Calculated properties

Calculations on magnesium cyanamide (space group R-3m) with PBE0@PBE yield a computed E_gap of 5.81 eV.
Calculations on NaSnS2 (space group R-3m) with r²SCAN+rVV10 yield a cell volume per atom of 21.6 Å3/atom.
Calculations on BaPd2Cd4 (space group P42/mnm) with PBEsol, Reuss's bound at 300 K yield a PBEsol Reuss bulk modulus KR at 300 K of 67.6 GPa.
With DFT-r2SCAN, we obtain for TiRu3Sn2 (space group P-3m1) a mass density of 10.40 g/cm^3 and an E_coh per atom of 5.46 eV per atom.
Calculations on HHf4Nb3 (space group I-4m2) with DFT-r2SCAN yield a mass density of 11.26 g/cm^3, an E_coh per atom of 5.91 eV per atom and a density of states at the Fermi level of 1.258 per eV per atom.
Calculations on LiS2Sc (space group R-3m) (at 4 GPa) with DFT-PBEsol yield a lowest zone-centre optic mode frequency (negative when imaginary) of 224.2 cm-1, a directionally averaged lattice thermal conductivity κL at 300 K of 8.759 W m⁻¹ K⁻¹, a phonon thermal conductivity perpendicular to the c-axis at 300 K of 10.92 W m⁻¹ K⁻¹, a c-axis κ_lat at 300 K of 4.445 W m⁻¹ K⁻¹ and a mean phonon thermal conductivity κph at 300 K, excluding phonon-isotope scattering of 8.887 W m⁻¹ K⁻¹.
Calculations on zhangpeishanite (barium fluorochloride) with DFT-r2SCAN yield a mass density of 4.53 g/cm^3, an energy relative to the most stable decomposition products of -54 meV atom⁻¹ and an E_coh per atom of 5.02 eV per atom. In experiments on BaClF (P4/nmm), the density is 4.51 g/cm³ (tetragonal, 291 K).
Calculations on ferroelectric sodium nitrite with DFT-r2SCAN yield a mass density of 2.21 g/cm^3, an energy relative to the most stable decomposition products of 29 meV atom⁻¹ and an E_coh per atom of 3.82 eV per atom. In the lab, it shows a density of 2.168 g/cm³ (given as specific gravity).
With PBEsol against the same mixture, we obtain for CuNaS (space group P4/nmm) (compare: mixture) a PBEsol energy relative to the mixture of competing phases of 38 meV atom⁻¹.
With r²SCAN, for the best-conducting or the mean polarisation, we obtain for LiCaCd (space group Cmcm) a lowest plasmon energy ħω_p (highest-conductivity or averaged polarization) of 8.64 eV.
With DFT-r2SCAN, we obtain for Mn2FeSe4 (space group Fd-3m) a maximum on-site magnetic moment of 3.98 μ_B, a saturation magnetisation μ_0M_s of 0.31 T, an abs(P(EF)) of 95 % and an energy by which FM order is favored over the best competing order of -303 meV per magnetic atom.
Calculations on CoNbO4 (space group I4_1md) (temperature: 300) with DFT-PBEsol yield a lattice thermal conductivity along the most conductive direction at 300 K from the Boltzmann transport equation with PBEsol of 11.10 W m⁻¹ K⁻¹, a PBEsol Boltzmann-transport lattice thermal conductivity κl along the lowest-κ direction at 300 K of 9.44 W m⁻¹ K⁻¹, a max/min anisotropy ratio of κ_lat at 300 K from Boltzmann transport calculations using the PBEsol functional of 1.18, a PBEsol-BTE mean phonon thermal conductivity at 300 K neglecting phonon-isotope scattering of 10.56 W m⁻¹ K⁻¹, an average relative phonon linewidth at 300 K (PBEsol) of 1.6 % and a relative contribution of phonon coherences to the lattice thermal conductivity at 300 K (BTE, PBEsol) of 4 %.